Simulation summary

| formula | space group | case | theory | remark | result |
|---|---|---|---|---|---|
| antiperovskite AlSm3C | - | hole carriers | r2SCAN with spin–orbit coupling | The undoped crystal's own electrons and holes change the coefficient by 10 μV/K or more up to 10²⁰ per cm³ at 300 K, up to 10²¹ at 600 K and up to 10²¹ at 900 K, and the second set's often at heavier doping and lower temperature too. Those values hang on the overlap, and on giving electrons and holes the same relaxation time. r2SCAN can close a real gap | (S²σ/τ)_max at T = 300 K 14 ×10¹⁰ W/(m K² s); (S²σ/τ)_max at T = 600 K 32 ×10¹⁰ W/(m K² s); (S²σ/τ)_max at T = 900 K 32 ×10¹⁰ W/(m K² s) |
| Ga2Ca3As4 | Pnnm | hole carriers | HSE06 with spin–orbit coupling | - | (S²σ/τ)_max at T = 600 K 10 ×10¹⁰ W/(m K² s); (S²σ/τ)_max at T = 900 K 20 ×10¹⁰ W/(m K² s) |
| antimony tetroxide | Pnna | hole carriers | r2SCAN with spin–orbit coupling | - | (S²σ/τ)_max at T = 300 K 10 ×10¹⁰ W/(m K² s); (S²σ/τ)_max at T = 600 K 17 ×10¹⁰ W/(m K² s); (S²σ/τ)_max at T = 900 K 19 ×10¹⁰ W/(m K² s) |
| ullmannite-type IrBiSe | - | electrons in the conduction band | r2SCAN with spin–orbit coupling | The undoped crystal's own electrons and holes change the coefficient by 10 μV/K or more up to 10¹⁸ per cm³ at 600 K and up to 10¹⁹ at 900 K, and the second set's often at heavier doping and lower temperature too. Those values hang on the gap, and on giving electrons and holes the same relaxation time. r2SCAN usually makes a gap too narrow. HSE06 gives these bands a gap of 1.00 eV | (S²σ/τ)_max at T = 300 K 16 ×10¹⁰ W/(m K² s); (S²σ/τ)_max at T = 600 K 50 ×10¹⁰ W/(m K² s); (S²σ/τ)_max at T = 900 K 83 ×10¹⁰ W/(m K² s) |
| potassium tetrafluoroaurate | I4/mcm | electrons in the conduction band | r2SCAN with spin–orbit coupling | - | (S²σ/τ)_max at T = 300 K 12 ×10¹⁰ W/(m K² s); (S²σ/τ)_max at T = 600 K 12 ×10¹⁰ W/(m K² s); (S²σ/τ)_max at T = 900 K 10 ×10¹⁰ W/(m K² s) |
| Zr3Sr2O8 | C2/m | electrons in the conduction band | HSE06 with spin–orbit coupling | - | (S²σ/τ)_max at T = 300 K 5.9 ×10¹⁰ W/(m K² s); (S²σ/τ)_max at T = 600 K 18 ×10¹⁰ W/(m K² s); (S²σ/τ)_max at T = 900 K 33 ×10¹⁰ W/(m K² s) |
| hafnium diselenide | R-3m | electrons in the conduction band | r2SCAN with spin–orbit coupling | The undoped crystal's own electrons and holes change the coefficient by 10 μV/K or more up to 10¹⁸ per cm³ at 600 K and up to 10¹⁹ at 900 K, and the second set's often at heavier doping and lower temperature too. Those values hang on the gap, and on giving electrons and holes the same relaxation time. r2SCAN usually makes a gap too narrow. HSE06 gives these bands a gap of 0.83 eV | (S²σ/τ)_max at T = 300 K 16 ×10¹⁰ W/(m K² s); (S²σ/τ)_max at T = 600 K 44 ×10¹⁰ W/(m K² s); (S²σ/τ)_max at T = 900 K 81 ×10¹⁰ W/(m K² s) |
| orthorhombic inverse perovskite Ca3GeO | Pnma | hole carriers | HSE06 with spin–orbit coupling | - | (S²σ/τ)_max at T = 600 K 21 ×10¹⁰ W/(m K² s); (S²σ/τ)_max at T = 900 K 40 ×10¹⁰ W/(m K² s) |
| AlBiO3 | R3m | hole carriers | r2SCAN with spin–orbit coupling | - | (S²σ/τ)_max at T = 300 K 6.5 ×10¹⁰ W/(m K² s); (S²σ/τ)_max at T = 600 K 36 ×10¹⁰ W/(m K² s); (S²σ/τ)_max at T = 900 K 72 ×10¹⁰ W/(m K² s) |
| tin monosulfide | Cmc21 | electrons in the conduction band | r2SCAN with spin–orbit coupling | - | (S²σ/τ)_max at T = 300 K 15 ×10¹⁰ W/(m K² s); (S²σ/τ)_max at T = 600 K 53 ×10¹⁰ W/(m K² s); (S²σ/τ)_max at T = 900 K 98 ×10¹⁰ W/(m K² s) |
| scheelite-type hafnium silicate | I41/a | electrons in the conduction band | HSE06 with spin–orbit coupling | - | (S²σ/τ)_max at T = 300 K 21 ×10¹⁰ W/(m K² s); (S²σ/τ)_max at T = 600 K 24 ×10¹⁰ W/(m K² s); (S²σ/τ)_max at T = 900 K 24 ×10¹⁰ W/(m K² s) |
| In2GeTe | I-42d | hole carriers | r2SCAN with spin–orbit coupling | The undoped crystal's own electrons and holes change the coefficient by 10 μV/K or more up to 10¹⁸ per cm³ at 300 K, up to 10¹⁹ at 600 K and up to 10¹⁹ at 900 K, and the second set's often at heavier doping and lower temperature too. Those values, of which some even have their sign reversed, hang on the gap, and on giving electrons and holes the same relaxation time. r2SCAN usually makes a gap too narrow. HSE06 gives these bands a gap of 0.36 eV | (S²σ/τ)_max at T = 300 K 6.2 ×10¹⁰ W/(m K² s); (S²σ/τ)_max at T = 600 K 22 ×10¹⁰ W/(m K² s); (S²σ/τ)_max at T = 900 K 42 ×10¹⁰ W/(m K² s) |